crystal	space group	functional	remark	result
HfTiMoCu	F-43m	AM05	-	volume of the unit cell (16 atoms) 252.0 Å³
SrCa7Mn7TiO21	P1	r2SCAN+U	-	volume of the unit cell 445.1 Å³; number of atoms in the cell 37; volume per atom 12.03 Å³
Sc$_4$Cr$_2$MnReC$_2$Si$_4$	P1	r²SCAN	doubtful	volume of the unit cell 206.1 Å³; number of atoms in the cell 14
ordered AlP$_{0.75}$As$_{0.25}$	Cm	r²SCAN	-	volume of the unit cell 336.8 Å³; number of atoms in the cell 16
Hf$_2$TiTe$_6$	R-3	r2SCAN+rVV10	-	volume of the unit cell (hexagonal axes) 801.6 Å³; number of atoms in the cell 27
Rb$_3$NbS$_2$Te$_2$	Fmm2	PET-OMat-S (machine-learned potential)	-	volume of the unit cell (32 atoms) 1297 Å³
Cr$_4$Pd	Fmmm	PBEsol	-	volume of the unit cell (Z = 4) 238.9 Å³; volume per atom 11.94 Å³
Co7Si	Fm-3m	PET-OMat-S (machine-learned potential)	-	volume of the unit cell (32 atoms) 342.7 Å³
InSn	Pm-3m	r²SCAN	-	volume of the unit cell (2 atoms) 54.15 Å³; volume per atom 27.08 Å³
TiV$_3$	Cmcm	PET-OMAD-S (machine-learned potential)	-	volume of the unit cell 220.2 Å³; number of atoms in the cell 16
HfZrFe$_2$Al$_2$	P-62m	PET-OMat-S (machine-learned potential)	-	volume of the unit cell 280.6 Å³; number of formula units Z 3
InGaS2	R3m	PBE+D3	-	volume of the unit cell (hexagonal axes) 290.3 Å³; number of formula units Z 3
Mn3Ru3In2C2	P4mm	MACE-MPA-0 (machine-learned potential)	-	volume of the unit cell 133.6 Å³; number of atoms in the cell 10
Zn2AsBr	P-4m2, #115	PBEsol	-	volume of the unit cell 97.17 Å³; number of formula units Z 1
SrAgAs	P6$_3$/mmc	LDA	-	volume of the unit cell 139.2 Å³; number of atoms in the cell 6
HfZr3Se8	P-43m	MACE-MPA-0 (machine-learned potential)	-	volume of the unit cell 291.6 Å³; number of formula units Z 1
V$_4$MoW$_3$	Fmmm	HSE06	-	volume of the unit cell 461.4 Å³; number of formula units Z 4
AuCu$_3$	I4/mmm	optB86b-vdW	-	volume of the unit cell (8 atoms) 105.7 Å³
MgCd$_4$ZnTe$_6$	P3m1	PBEsol	-	volume of the unit cell (Z = 1) 395.8 Å³
SnSiO$_4$	F222	MACE-MPA-0 (machine-learned potential)	-	volume of the unit cell 848.4 Å³; number of formula units Z 8
Zr$_3$Al	Pm-3m	r²SCAN	-	volume of the unit cell (Z = 1) 83.80 Å³
Sn$_5$S$_2$SeTe$_2$	R-3m	r²SCAN	-	volume of the unit cell (hexagonal axes) 839.8 Å³; number of atoms in the cell 30
Cu$_2$InGaSe$_4$	I-42m	LDA	-	volume of the unit cell 353.9 Å³; number of formula units Z 2
Pd$_{13}$Cu$_3$	Amm2	r²SCAN	-	volume of the unit cell (Z = 2) 459.8 Å³
ZrNb$_7$	P4/mmm	r²SCAN	-	volume of the unit cell (Z = 1) 149.0 Å³; volume per atom 18.63 Å³
Hf$_2$WPd	P4/mmm	rev-vdW-DF2	-	volume of the unit cell (Z = 1) 72.41 Å³
GeAs$_4$Te$_5$	P3m1	r2SCAN+rVV10	-	volume of the unit cell (Z = 1) 275.9 Å³
CsNaCdTe$_2$	I-4m2	PET-OMAD-S (machine-learned potential)	-	volume of the unit cell 349.3 Å³; number of atoms in the cell 10; volume per atom 34.93 Å³
Ba$_3$In$_4$Sn$_4$	Immm	r²SCAN	-	volume of the unit cell (Z = 2) 723.8 Å³
CdZnPb$_2$As$_4$	I-4	PBEsol	-	volume of the unit cell (16 atoms) 446.1 Å³
ordered Cd$_{0.75}$Zn$_{0.25}$Te	Cm	MACE-MPA-0 (machine-learned potential)	-	volume of the unit cell (16 atoms) 559.5 Å³
Sc$_2$Re$_2$C$_3$	C2/m	r2SCAN+rVV10	-	volume of the unit cell (Z = 2) 177.9 Å³; volume per atom 12.71 Å³